Calculated properties

formula & space group & case & method & remark & result & experiment \\
\hline
Tl6SI4 & P4/mnc & Cd substituting for Tl (site 1 of 2), 1 in 24 & DFT-PBEsol & - & substitution energy 1.09 eV & - \\
Ta$_{2}$Nb$_{2}$Pd & Fmmm & - & DFT (r2SCAN) & - & field gradient Vzz (Ta) 2.47 ×10²¹ V/m²; field gradient's asymmetry (Ta) 0.29; quadrupole coupling size (Ta) 189 MHz; highest NQR line (Ta) 40.2 MHz; field gradient Vzz (Nb) 3.84 ×10²¹ V/m²; field gradient's asymmetry (Nb) 0.24 & - \\
Mg$_{2}$NiO$_{3}$ & Immm & - & r2SCAN+U & - & distance to the next valence band of its spin 0.08 eV & - \\
Na2LaBiO4 & P2/m & - & DFT (r2SCAN) & - & electrons per atom (filled shells, La 5d) 1.2; band centre from the valence band top (filled shells, La 5d) -2.86 eV; electrons per atom (filled shells, La 4f) 0.3; band centre from the valence band top (filled shells, La 4f) -1.82 eV; electrons per atom (filled shells, Bi 6s) 1.8; band centre from the valence band top (filled shells, Bi 6s) -8.63 eV & - \\
C$_{6}$H$_{9}$NO$_{4}$S & P2$_{1}$/c & - & GW (G₀W₀@PBE) & - & theoretical band gap 6.10 eV & - \\
hexagonal Si$_{3}$N$_{4}$(10$\bar{1}$0)/ZnF$_{2}$(100) interface & - & - & r2SCAN+rVV10 with HSE06 band edges & - & valence offset (film less substrate) 1.99 eV; conduction offset (film less substrate) 1.63 eV & - \\
Nb$_{3}$MoC$_{3}$H & P4/mmm & - & DFT (r2SCAN) & - & formation energy -0.43 eV per atom & - \\
RhSb$_{3}$ & Im$\bar{3}$ & - & r2SCAN0 & - & lattice constant a 9.220 Å & a = 9.232 Å (skutterudite, 298 K) \\
Sr2Sc2O5 & P4/mmm & - & DFT (r2SCAN) & - & theoretical least direct gap 2.48 eV & - \\
Fm-3m NbN(100) on P-4m2 Ga2AsP(100) [zincblende (110)] & - & - & r2SCAN+rVV10 & this method failed a lab check: work of separation & work of separation 1.25 J/m² & - \\
RuPSe & P2$_{1}$/c & at T = 300 K & DFT (r2SCAN) & - & frequency below which heat is carried in 100 nm grains (50%) 115 cm-1; frequency below which heat is carried in 100 nm grains (90%) 199 cm-1 & - \\
ThAuSi & P-6m2 & dilute Ni solute & DFT (r2SCAN) & it replaces Au & heat of solution at saturation 0.17 eV; change of volume -7.4 Å³ per solute atom & - \\